| Compound | Symmetry | Theory | Colour CIELAB (L*) | Colour CIELAB (a*) | Colour CIELAB (b*) | Colour CIELAB (C*) |
|---|---|---|---|---|---|---|
| CoNi9Ge2 | P4/mmm, #123 | r2SCAN | 86 | 0.00 | 4 | 4 |
| CoPd4Cu | P4/mmm, #123 | r2SCAN | 86 | -1 | 6 | 6 |
| Y3Pt3Ga8 | C2/m | r2SCAN | 80 | 0.00 | 3 | 3 |
| SmMn2Si2 | I4/mmm | r2SCAN | 76 | -4 | 2 | 5 |